Formula & Space group & Theory & Conventional cell volume [Å³] & Number of formula units Z \\
\hline
NaAgHgCl4 & Imma & r²SCAN+rVV10 & 649.9 & 4 \\